Computed values

Pt₃YP in P4mm
functional: r²SCAN
states at the Fermi level per eV per atom of its element (Y 4d): 0.33
states at the Fermi level per eV per atom of its element (Pt 5d): 0.28
states at the Fermi level per eV per atom of its element (P 3p): 0.37

La4GeAs2Se in P2/m
functional: r²SCAN+rVV10
states at the Fermi level per eV per atom of its element (La 5d): 0.12
states at the Fermi level per eV per atom of its element (La 4f): 0.024
states at the Fermi level per eV per atom of its element (Ge 4s): 0.001
states at the Fermi level per eV per atom of its element (Ge 4p): 0.28
states at the Fermi level per eV per atom of its element (As 4s): 0.001
states at the Fermi level per eV per atom of its element (As 4p): 0.063

Ga₄Pd₂Y₃ in C2/m
functional: r²SCAN
states at the Fermi level per eV per atom of its element (Y 4d): 0.71
states at the Fermi level per eV per atom of its element (Pd 4d): 0.21
states at the Fermi level per eV per atom of its element (Ga 4s): 0.025
states at the Fermi level per eV per atom of its element (Ga 4p): 0.37

In₂IrLa₈ in C2/m
functional: r²SCAN
states at the Fermi level per eV per atom of its element (La 5d): 0.96
states at the Fermi level per eV per atom of its element (La 4f): 0.12
states at the Fermi level per eV per atom of its element (Ir 5d): 0.33
states at the Fermi level per eV per atom of its element (In 5s): 0.018
states at the Fermi level per eV per atom of its element (In 5p): 0.21

Al₆Ti₇ in R3̄m
functional: r²SCAN
states at the Fermi level per eV per atom of its element (Ti 3d): 0.90
states at the Fermi level per eV per atom of its element (Al 3p): 0.13

SnY₂Te in I4₁/amd
functional: r²SCAN+rVV10
states at the Fermi level per eV per atom of its element (Y 4d): 0.17
states at the Fermi level per eV per atom of its element (Sn 5s): 0.001
states at the Fermi level per eV per atom of its element (Sn 5p): 0.17
states at the Fermi level per eV per atom of its element (Te 5s): 0.001
states at the Fermi level per eV per atom of its element (Te 5p): 0.047

Ru₂PuSi₂ in I4/mmm
functional: r²SCAN
states at the Fermi level per eV per atom of its element (Pu 6d): 0.42
states at the Fermi level per eV per atom of its element (Pu 5f): 0.51
states at the Fermi level per eV per atom of its element (Ru 4d): 0.38
states at the Fermi level per eV per atom of its element (Si 3p): 0.18

CaGa2Sb2 in P63/mmc
functional: r²SCAN+rVV10
states at the Fermi level per eV per atom of its element (Ca 3d): 0.017
states at the Fermi level per eV per atom of its element (Ga 4s): 0.024
states at the Fermi level per eV per atom of its element (Ga 4p): 0.005
states at the Fermi level per eV per atom of its element (Sb 5s): 0.003
states at the Fermi level per eV per atom of its element (Sb 5p): 0.028

Ba6AlSb2 in P-62m
functional: r²SCAN+rVV10
states at the Fermi level per eV per atom of its element (Ba 5d): 0.66
states at the Fermi level per eV per atom of its element (Al 3p): 0.32
states at the Fermi level per eV per atom of its element (Sb 5s): 0.005
states at the Fermi level per eV per atom of its element (Sb 5p): 0.071

PtLa₄TeSe₂ in P2/m
functional: r²SCAN+rVV10
states at the Fermi level per eV per atom of its element (La 5d): 0.92
states at the Fermi level per eV per atom of its element (La 4f): 0.11
states at the Fermi level per eV per atom of its element (Pt 5d): 0.10
states at the Fermi level per eV per atom of its element (Te 5s): 0.003
states at the Fermi level per eV per atom of its element (Te 5p): 0.066
states at the Fermi level per eV per atom of its element (Se 4p): 0.074

Cu3Pd3S8 in R-3m
functional: r²SCAN
states at the Fermi level per eV per atom of its element (Cu 3d): 0.33
states at the Fermi level per eV per atom of its element (Pd 4d): 0.41
states at the Fermi level per eV per atom of its element (S 3p): 0.39

Ba₄ONF₂ in P2/m
functional: r²SCAN
states at the Fermi level per eV per atom of its element (Ba 5d): 0.46
states at the Fermi level per eV per atom of its element (O 2p): 0.012
states at the Fermi level per eV per atom of its element (N 2p): 0.021
states at the Fermi level per eV per atom of its element (F 2p): 0.012

AlZn₂AgLa in Imm2
functional: r²SCAN
states at the Fermi level per eV per atom of its element (La 5d): 1.25
states at the Fermi level per eV per atom of its element (La 4f): 0.091
states at the Fermi level per eV per atom of its element (Ag 4d): 0.055
states at the Fermi level per eV per atom of its element (Zn 3d): 0.011
states at the Fermi level per eV per atom of its element (Al 3p): 0.51

BiGa in Fmmm
functional: r²SCAN+rVV10
states at the Fermi level per eV per atom of its element (Ga 4s): 0.10
states at the Fermi level per eV per atom of its element (Ga 4p): 0.24
states at the Fermi level per eV per atom of its element (Bi 6s): 0.037
states at the Fermi level per eV per atom of its element (Bi 6p): 0.44

BaMg4AgZn2 in R-3m
functional: r²SCAN
states at the Fermi level per eV per atom of its element (Ba 5d): 1.31
states at the Fermi level per eV per atom of its element (Ag 4d): 0.020
states at the Fermi level per eV per atom of its element (Zn 3d): 0.004

RuCoSrSi₂ in I4̄m2
functional: r²SCAN
states at the Fermi level per eV per atom of its element (Sr 4d): 0.34
states at the Fermi level per eV per atom of its element (Co 3d): 0.54
states at the Fermi level per eV per atom of its element (Ru 4d): 0.54
states at the Fermi level per eV per atom of its element (Si 3p): 0.27

IrRhMg₄Si₂ in P6̄m2
functional: r²SCAN
states at the Fermi level per eV per atom of its element (Rh 4d): 0.24
states at the Fermi level per eV per atom of its element (Ir 5d): 0.23
states at the Fermi level per eV per atom of its element (Si 3p): 0.30

ZnMg₄La₅ in P4/mmm
functional: r²SCAN
states at the Fermi level per eV per atom of its element (La 5d): 1.29
states at the Fermi level per eV per atom of its element (La 4f): 0.11
states at the Fermi level per eV per atom of its element (Zn 3d): 0.014

Zn₂AuCa₂P₃ in P6₃/mmc
functional: r²SCAN
states at the Fermi level per eV per atom of its element (Ca 3d): 0.084
states at the Fermi level per eV per atom of its element (Au 5d): 0.025
states at the Fermi level per eV per atom of its element (Zn 3d): 0.002
states at the Fermi level per eV per atom of its element (P 3p): 0.037

TiNbCAs in P-6m2
functional: r²SCAN
states at the Fermi level per eV per atom of its element (Ti 3d): 0.36
states at the Fermi level per eV per atom of its element (Nb 4d): 0.47
states at the Fermi level per eV per atom of its element (C 2p): 0.038
states at the Fermi level per eV per atom of its element (As 4s): 0.012
states at the Fermi level per eV per atom of its element (As 4p): 0.059

IrNiSc₂ in P4/mmm
functional: r²SCAN
states at the Fermi level per eV per atom of its element (Sc 3d): 0.34
states at the Fermi level per eV per atom of its element (Ni 3d): 0.50
states at the Fermi level per eV per atom of its element (Ir 5d): 0.19

Pd₈Si₂As in C2/m
functional: r²SCAN
states at the Fermi level per eV per atom of its element (Pd 4d): 0.24
states at the Fermi level per eV per atom of its element (Si 3p): 0.34
states at the Fermi level per eV per atom of its element (As 4s): 0.074
states at the Fermi level per eV per atom of its element (As 4p): 0.43

Ca2RhPt3As4 in P-4m2
functional: r²SCAN
states at the Fermi level per eV per atom of its element (Ca 3d): 0.31
states at the Fermi level per eV per atom of its element (Rh 4d): 1.46
states at the Fermi level per eV per atom of its element (Pt 5d): 0.45
states at the Fermi level per eV per atom of its element (As 4s): 0.071
states at the Fermi level per eV per atom of its element (As 4p): 0.48

BaCaGa2 in Pnma
functional: r²SCAN
states at the Fermi level per eV per atom of its element (Ba 5d): 0.35
states at the Fermi level per eV per atom of its element (Ca 3d): 0.20
states at the Fermi level per eV per atom of its element (Ga 4s): 0.013
states at the Fermi level per eV per atom of its element (Ga 4p): 0.40

Pd₂RhZr in P4/mmm
functional: r²SCAN
states at the Fermi level per eV per atom of its element (Zr 4d): 0.35
states at the Fermi level per eV per atom of its element (Rh 4d): 1.09
states at the Fermi level per eV per atom of its element (Pd 4d): 0.51

YRhPt2Ge2 in P-3m1
functional: r²SCAN
states at the Fermi level per eV per atom of its element (Y 4d): 0.52
states at the Fermi level per eV per atom of its element (Rh 4d): 0.57
states at the Fermi level per eV per atom of its element (Pt 5d): 0.19
states at the Fermi level per eV per atom of its element (Ge 4s): 0.035
states at the Fermi level per eV per atom of its element (Ge 4p): 0.31

Y4Mg3Rh2 in P2/m
functional: r²SCAN
states at the Fermi level per eV per atom of its element (Y 4d): 1.04
states at the Fermi level per eV per atom of its element (Rh 4d): 0.27

YbAuSn in Imm2
functional: r²SCAN
states at the Fermi level per eV per atom of its element (Yb 5d): 0.15
states at the Fermi level per eV per atom of its element (Yb 4f): 1.51
states at the Fermi level per eV per atom of its element (Au 5d): 0.040
states at the Fermi level per eV per atom of its element (Sn 5s): 0.010
states at the Fermi level per eV per atom of its element (Sn 5p): 0.17

Pt₂PaCsSb₂ in P3̄m1
functional: r²SCAN+rVV10
states at the Fermi level per eV per atom of its element (Pa 6d): 0.82
states at the Fermi level per eV per atom of its element (Pa 5f): 1.08
states at the Fermi level per eV per atom of its element (Pt 5d): 0.19
states at the Fermi level per eV per atom of its element (Sb 5s): 0.004
states at the Fermi level per eV per atom of its element (Sb 5p): 0.34

Sc2FeRh9 in P4/mmm
functional: r²SCAN
states at the Fermi level per eV per atom of its element (Sc 3d): 0.34
states at the Fermi level per eV per atom of its element (Fe 3d): 0.69
states at the Fermi level per eV per atom of its element (Rh 4d): 0.80

RuMoTi₂ in P4/mmm
functional: r²SCAN
states at the Fermi level per eV per atom of its element (Ti 3d): 0.73
states at the Fermi level per eV per atom of its element (Mo 4d): 0.99
states at the Fermi level per eV per atom of its element (Ru 4d): 0.45

Zr2Cu4GaAl in P-3m1
functional: r²SCAN
states at the Fermi level per eV per atom of its element (Zr 4d): 0.80
states at the Fermi level per eV per atom of its element (Cu 3d): 0.11
states at the Fermi level per eV per atom of its element (Ga 4s): 0.014
states at the Fermi level per eV per atom of its element (Ga 4p): 0.34
states at the Fermi level per eV per atom of its element (Al 3p): 0.39